tetragonal CdPdAu6 (I4/mmm, No. 139) | LDA (remark: doubtful) | average DOS within approximately ±0.2 eV of the Fermi level: 0.286 states/eV per atom
orthorhombic Mg14HfNb (Amm2, No. 38) | r2SCAN | Fermi-level density of states: 0.51 per eV per atom
tetragonal Ti4Nb3Al (P4/mmm, No. 123) | r2SCAN | largest sphere-integrated spin magnetic moment: 0.73 μ_B
monoclinic Au2PoS (Cm, No. 8) | r2SCAN+rVV10 | ρλ product along the least favorable axis: 158 ×10⁻¹⁶ Ω m²
monoclinic DyMoO4Cl (C2/m, No. 12), point defect V_Cl | HSE06 (remark: further charges may be stable; 4f levels left out) | (+/0) level relative to the valence band maximum: 3.17 eV | donor ionization energy (+/0): 0.63 eV
monoclinic Ba4As2ICl (P2/m, No. 10) | r2SCAN+rVV10 | calculated min. direct gap: 1.25 eV | calculated band-gap energy (incl. SOC): 1.22 eV
K2NaRhBr6 (P21/c) | r2SCAN+rVV10 | Rh–Br nearest-neighbor distance: 2.50 Å | Na–Br nearest-neighbor distance: 2.88 Å | K–Br nearest-neighbor distance: 3.22 Å
magnesite (magnesium carbonate), point defect H_i, under the most favorable growth conditions for the defect | r2SCAN with HSE06 band edges | defect formation energy with EF halfway between the VBM and CBM: 2.18 eV
triclinic Ti2Sn2Te3SSe4 (P1, No. 1) | HSE06 (remark: without LO-TO splitting) | highest Γ-point phonon frequency: 411 cm⁻¹
monoclinic YScO2Se (P2_1/m, No. 11), point defect F_Se, under the most favorable growth conditions for the defect | r2SCAN with HSE06 band edges | defect formation energy at the valence band maximum (q = +1): -0.83 eV | defect formation energy at the valence band maximum (q = 0): 1.74 eV | defect formation energy at the valence band maximum (q = -1): 4.96 eV
orthorhombic potassium difluorophosphate (KPO2F2) (Pnma, No. 62), free holes | r2SCAN + spin-orbit coupling (remark: The holes are so heavy that they may hop rather than move in bands, which the calculation assumes) | thermoelectric power at 300 K and a carrier density of 1e+18 cm⁻³: 768 μV/K | thermoelectric power at 300 K and a carrier density of 1e+19 cm⁻³: 569 μV/K | thermoelectric power at 300 K and a carrier density of 1e+20 cm⁻³: 371 μV/K | thermoelectric power at 300 K and a carrier density of 1e+21 cm⁻³: 171 μV/K
Sn3Se5 (Pnma) | r2SCAN+rVV10 | density: 5.38 g/cm³ | decomposition energy (negative if stable): 47 meV atom⁻¹ | cohesive energy (E_coh): 3.39 eV per atom
HfAu6In (C2/m) | r2SCAN | reflectance at a wavelength of 450 nm: 59 % | reflectance at a wavelength of 550 nm: 65 % | reflectance at a wavelength of 633 nm: 68 % | reflectance at a wavelength of 650 nm: 69 %
orthorhombic TiAuZnAl (Pmmm, No. 47) | r2SCAN | ρλ product along the least favorable axis: 22.9 ×10⁻¹⁶ Ω m²
monoclinic ordered VGa0.75Al0.25 (Pm, No. 6) | r2SCAN | net spin moment: 0.0 Bohr magnetons per atom
monoclinic Hf4ZrC2N3 (C2/m, No. 12) | TM (remark: doubtful: it includes the strain energy of another functional's geometry) | heat of formation: -1.6 eV per atom